Ti4O7 in P-1 by r2SCAN+U (remark: in its own antiferromagnetic order) => net moment per formula unit 0.00 μB
orthorhombic Sr24TiGe7O40 in Imm2 by r2SCANh => net moment per formula unit 0.00 μB
tetragonal Sr2Mn2OS2F2 in I4/mmm by r2SCAN+rVV10 => net moment per formula unit 0.00 μB
orthorhombic Li5CaF7 in Cmcm by DFT-r2SCAN => net moment per formula unit 0.00 μB
monoclinic FeRhAs4 in P2/m by DFT-r2SCAN => net moment per formula unit 0.00 μB
tetragonal Ni2ScNbO6 in P4/nmm by r2SCAN+U => net moment per formula unit 0.00 μB
Ba18Dy7Ga5O36 in P-3 by DFT-HSE06 (remark: 4f moments left out) => net moment per formula unit 0.00 μB
hexagonal ScTaVB6 in P6mm by DFT-r2SCAN => net moment per formula unit 0.00 μB